DFT results

formula, space group, system, theory, remark, charge-state -1 formation energy (EF at the VB maximum) [eV]
Bi₂O₆Se, Ccce, "Pb_Bi center, chemical potentials set by the host's decomposition products", r²SCAN with HSE06 band edges, further charges may be stable, 2.38